## Al1 Br1 Cl4 Sb2 Te2 in C2/c
r²SCAN+rVV10 shifted to the HSE06 gap results
refractive index at 589 nm (at 20° from a): 2.71
refractive index at 589 nm (at 12° from c): 3.15
refractive index at 589 nm (along b): 3.75